According to r2SCAN+U, GdO6VYb2 (C2/m) has a unit cell volume (20 atoms) of 255.6 Å³. According to DFT (PBEsol), orthorhombic ruthenium diboride has a unit cell volume (6 atoms) of 53.04 Å³. According to SCAN, AsBeNa (P63/mmc) has a unit cell volume (6 atoms) of 110.7 Å³. At the PET-OMAD-S (machine-learned potential) level, BrI2P3Zn6 (P31m) shows a unit cell volume (Z = 1) of 294.6 Å³ and a volume per atom of 24.55 Å³. According to r2SCAN meta-GGA, Fe2GaSi (Pm-3m) has a unit cell volume (Z = 4) of 173.9 Å³ and a volume per atom of 10.87 Å³. According to SevenNet-0 (machine-learned potential), Co3Fe2Pd (P4mm) (remark: doubtful: it relaxed to a cell whose proportions differ from the given one's by over 8%) has a unit cell volume (Z = 1) of 73.47 Å³ and a volume per atom of 12.24 Å³. At the r2SCAN+rVV10 level, AsInNiO6 (P42nm) shows a unit cell volume (Z = 2) of 181.3 Å³. According to PET-OMat-S (machine-learned potential), AgCo3Sn3 (Cm) has a unit cell volume of 244.2 Å³, a number of atoms in the cell of 14 and a volume per atom of 17.44 Å³. According to SevenNet-0 (machine-learned potential), Ba3HfO9Sc2 (P-3m1) has a unit cell volume of 224.3 Å³ and a number of formula units Z of 1. According to AM05, KRbAg2O4 (Amm2) has a unit cell volume of 331.8 Å³ and a number of formula units Z of 2. At the LAK level, CrO6S (P4/mmm) shows a unit cell volume of 87.50 Å³ and a number of atoms in the cell of 8. At the DFT (PBEsol) level, AsBeP (Pna21) shows a unit cell volume (Z = 4) of 212.8 Å³. According to r2SCAN meta-GGA, Ga2InZr (P4/mmm) has a unit cell volume (4 atoms) of 75.60 Å³ and a volume per atom of 18.90 Å³. At the DFT (PBEsol) level, CuNi2Ta (I-4m2) shows a unit cell volume of 98.06 Å³ and a number of formula units Z of 2. According to rev-vdW-DF2, Pd3SSe4W (P3m1) has a unit cell volume (9 atoms) of 179.2 Å³. According to r2SCAN+rVV10, C14H17N3O2 (P-1) has a unit cell volume of 678.2 Å³ and a number of formula units Z of 2. According to rev-vdW-DF2, CaPdRuSi2 (F222) has a unit cell volume of 341.4 Å³ and a number of atoms in the cell of 20. According to DFT-LDA, AlAu3Ga2Ti3Zn3 (P-1) has a unit cell volume of 178.2 Å³ and a number of atoms in the cell of 12. At the DFT (PBEsol) level, AuHfSnZr5 (Pmm2) shows a unit cell volume (8 atoms) of 165.6 Å³. According to DFT (PBEsol), Mg3Zn2Te5 (Cm) has a unit cell volume (20 atoms) of 622.7 Å³ and a volume per atom of 31.14 Å³. At the HSE06 hybrid DFT level, CaMo2O7 (P21) shows a unit cell volume of 380.6 Å³ and a number of formula units Z of 2. At the HSE06 hybrid DFT level, NbV3Mo2Si2 (Pmm2) shows a unit cell volume (8 atoms) of 110.9 Å³. At the Stillinger-Weber (force field) level, CdHg2Se5Zn2 (I-4m2) shows a unit cell volume of 515.6 Å³ and a number of formula units Z of 2. According to r2SCAN+rVV10, AuH2K3 (P21/m) has a unit cell volume of 316.3 Å³ and a number of formula units Z of 2. At the HSE06 hybrid DFT level, Nb2O7Sn2 (Pbcn) shows a unit cell volume of 676.3 Å³, a number of atoms in the cell of 44 and a volume per atom of 15.37 Å³. According to r2SCAN meta-GGA, AsFrNa2S4 (I-42m) has a unit cell volume of 466.9 Å³, a number of atoms in the cell of 16 and a volume per atom of 29.18 Å³. At the optB86b-vdW level, BS (C2/m) shows a unit cell volume of 226.2 Å³ and a number of formula units Z of 8. According to BLYP, AlInZr2 (P4/mmm) has a unit cell volume of 86.32 Å³ and a number of formula units Z of 1. At the r2SCAN meta-GGA level, GdRu4Si4 (P4/nmm) shows a unit cell volume of 265.0 Å³ and a number of atoms in the cell of 18. According to DFT (PBEsol), Cu2TaZn3 (P4/mmm) has a unit cell volume (Z = 1) of 80.04 Å³ and a volume per atom of 13.34 Å³. At the r2SCAN meta-GGA level, Co5Fe3GaNiSi2 (Pmn21) shows a unit cell volume of 269.3 Å³ and a number of formula units Z of 2. At the DFT (PBEsol) level, GeLaO8SiTa (I-4m2) shows a unit cell volume of 293.6 Å³, a number of atoms in the cell of 24 and a volume per atom of 12.24 Å³.